{"compound": "Sr2NI", "space_group": "R-3m", "method": "PET-OMAD-S (machine-learned potential)", "entropy at 298.15 K [J/(mol K)]": 151.24}
{"compound": "ZnGeN2", "space_group": "R-3m", "method": "LDA", "entropy at 298.15 K [J/(mol K)]": 78.36}
{"compound": "AgAl", "space_group": "I41/amd", "method": "PBEsol", "entropy at 298.15 K [J/(mol K)]": 75.10}
{"compound": "NaInSe2", "space_group": "R-3m", "method": "PBEsol", "entropy at 298.15 K [J/(mol K)]": 159.40}